Crystal & Space group & Functional & Result \\
\hline
CaAuZn2Si & I4mm & HSE12s & volume of the conventional unit cell 192.4 Å³; number of formula units Z 2 \\
Ni5Cu2Au2 & Immm & PET-OMat-S (machine-learned potential) & cell volume (18 atoms) 226.6 Å³ \\
La6InSn2 & P-62m & DFT-HSE06 & conventional cell volume (9 atoms) 305.5 Å³ \\
Sr5Pd & P4/mmm & SevenNet-0 (machine-learned potential) & unit cell volume 262.9 Å³; number of formula units Z 1; volume per atom 43.81 Å³ \\
Mg2Cd4SeTe5 & P3m1 & revPBE0 & unit cell volume 410.6 Å³; number of formula units Z 1; volume per atom 34.22 Å³ \\
Sr3Y2Si3 & C2/c & DFT-r2SCAN & volume of the unit cell (160 atoms) 5178 Å³ \\
VNbSe2Te2 & P-6m2 & rev-vdW-DF2 & cell volume (Z = 1) 140.6 Å³ \\
RbNa2TlI4 & P2/m & r2SCAN+rVV10 & unit cell volume 309.0 Å³; number of atoms in the cell 8 \\
fluorite-type barium fluoride & - & PET-OMat-S (machine-learned potential) & volume of the conventional unit cell 247.9 Å³; number of formula units Z 4 \\
AlMoF6 & C2/m & r2SCAN+U & cell volume V 197.4 Å³; number of atoms in the cell 16 \\
Li2HfTe3 & C2/m & r2SCAN+rVV10 & unit cell volume 613.0 Å³; number of atoms in the cell 24 \\
Mn5Si3-type Y5Si3 & - & DFT-r2SCAN & unit cell volume (Z = 2) 396.2 Å³; volume per atom 24.76 Å³ \\
ordered Mg0.75Zn0.25Se & Pmn21 & DFT-r2SCAN & conventional cell volume (16 atoms) 406.7 Å³ \\
Al2NP & P-6m2 & rev-vdW-DF2 & unit cell volume (Z = 1) 66.47 Å³ \\
Sr2Pb2ZrSnTi2O12 & I4mm & MACE-MPA-0 (machine-learned potential) & unit-cell volume 542.5 Å³; number of formula units Z 2 \\
ternary skutterudite Ge3Ir2S3 & - & r2SCAN+rVV10 & volume of the unit cell (hexagonal axes) 1721 Å³; number of atoms in the cell 96 \\